Simulation summary

At the DFT (r2SCAN) level, MnFe<sub>2</sub> (110) (Fd-3m, cubic) shows a WF of 3.90 eV.

According to DFT (r2SCAN), LiYAsH (P4/nmm, tetragonal) has an electron effective mass of 0.29 m_0.

According to r²SCAN+U, Li<sub>4</sub>Ni<sub>3</sub>Fe<sub>3</sub>Sn<sub>2</sub>O<sub>16</sub> (Cm, monoclinic) has a maximum local moment m<sub>max</sub> of 3.97 μB, a μ<sub>0M</sub> of 0.49 T and an energy by which FM order is favored over the best competing order of -8 meV per magnetic atom.

According to DFT (r2SCAN), cubic double perovskite Ba<sub>2</sub>CdOsO<sub>6</sub> has a D(E) averaged from about 0.2 eV below to about 0.2 eV above E<sub>F</sub> of 0.514 states/eV per atom, a spin polarization near the Fermi level of 100 %, a Hill-averaged shear modulus G<sub>H</sub> of 53.51 GPa, an E<sub>VRH</sub> of 141.7 GPa, a c<sub>11</sub> of 209.8 GPa and a c<sub>12</sub> of 96.16 GPa.